Computed values

compound; space group; functional; thermal expansion at 300 K (a) [ppm/K]; thermal expansion at 300 K (b) [ppm/K]; thermal expansion at 300 K (c) [ppm/K]
Ga3InO6; P-1; r2SCAN meta-GGA; 4.8; 5.0; 5.5